r2SCAN meta-GGA gives trigonal N2SeU2 [P-3m1, No. 164] a crystal density of 10.8 g/cc.

r2SCAN+rVV10 gives tetragonal As2GeMg [I-42d, No. 122] a crystal density of 4.20 g/cc, a formation energy with respect to competing phases of 13 meV atom⁻¹ and an atomisation energy per atom of 3.35 eV atom⁻¹.

r2SCAN+rVV10 gives rhombohedral PoSb2Te2 [R-3m, No. 166] a crystal density of 7.01 g/cc, a formation energy with respect to competing phases of 15 meV atom⁻¹, an atomisation energy per atom of 2.69 eV atom⁻¹ and a density of states at the Fermi energy of 0.00 per eV per atom.

r2SCAN meta-GGA gives orthorhombic Mg2O4Si [Imma, No. 74] a crystal density of 3.48 g/cc, a formation energy with respect to competing phases of 162 meV atom⁻¹ and an atomisation energy per atom of 5.70 eV atom⁻¹. In the lab, Mg2O4Si (forsterite, Pnma) shows a density of 3.22 g/cm³ (theoretical density).

r2SCAN meta-GGA predicts that RbCuO [I4/mmm] has a crystal density of 4.19 g/cc, a formation energy with respect to competing phases of -56 meV atom⁻¹ and an atomisation energy per atom of 3.55 eV atom⁻¹.

r2SCAN meta-GGA predicts that tetragonal AlCuOTe [P4/nmm, No. 129] has a crystal density of 6.14 g/cc, a formation energy with respect to competing phases of 462 meV atom⁻¹, an atomisation energy per atom of 4.23 eV atom⁻¹ and a density of states at the Fermi energy of 0.24 per eV per atom.

r2SCAN meta-GGA predicts that amorphous Mg70Ag15Cu15 (remark: a learned potential made the glass) has a volumetric mass density of 3.68 g/cc.

r2SCAN+rVV10 gives a-Sb31Se56S13 (remark: a learned potential made the glass) a volumetric mass density of 4.88 g/cc.

r2SCAN+rVV10 gives amorphous Si49Te51 (remark: a learned potential made the glass) a mass per unit volume of 4.076 g/cc, an elastic modulus (E) of 26.8 GPa, an average CN of 2.99, a bond length (mean) of 2.484 Å and a formation energy per atom of 0.0512 eV atom⁻¹.

r2SCAN+rVV10 gives a-Sb5Se87Te8 (remark: a learned potential made the glass) a volumetric mass density of 4.50 g/cc.

r2SCAN+D3(BJ) predicts that triclinic HfSe4Sn [P-1, No. 2] (P-1 order with 58% unlike pairs) has a crystal density of 6.430 g/cc, a mean nearest-neighbour distance of 2.670 Å, a unit-cell edge length a of 8.545 Å, a b of 8.606 Å and a lattice constant c of 10.06 Å.

r2SCAN+rVV10 gives amorphous Zn58Ga32Si10 oxide (remark: a learned potential made the glass) a mass per unit volume of 5.006 g/cc, an elastic modulus (E) of 92.828 GPa, an average cation coordination of 4.294, a bond length (mean) of 1.919 Å and a formation energy per atom of -1.898 eV atom⁻¹.

r2SCAN meta-GGA predicts that pyrochlore Hf2La2O7 has a crystal density of 7.93 g/cc, a formation energy with respect to competing phases of -70 meV atom⁻¹ and an atomisation energy per atom of 7.53 eV atom⁻¹. When it is measured, the density is 7.84 g/cm³ (pyrochlore).

r2SCAN+rVV10 gives YbSiBr6 [P-1] a crystal density of 3.97 g/cc, a formation energy with respect to competing phases of 11 meV atom⁻¹, an atomisation energy per atom of 3.39 eV atom⁻¹ and a density of states at the Fermi energy of 0.62 per eV per atom.

r2SCAN meta-GGA predicts that monoclinic Si2VW [P21/m, No. 11] has a crystal density of 8.83 g/cc, a formation energy with respect to competing phases of 182 meV atom⁻¹, an atomisation energy per atom of 5.74 eV atom⁻¹ and a density of states at the Fermi energy of 0.24 per eV per atom.

HSE06 hybrid DFT predicts that BaSrW2O8 [I-4] has a crystal density of 6.265 g/cc, a mean nearest-neighbour distance of 1.927 Å, a unit-cell edge length a of 5.558 Å, a lattice constant c of 12.36 Å, an average bond length from Ba to its 8 closest atoms of 2.736 Å and an average bond length from Sr to its 8 closest atoms of 2.667 Å.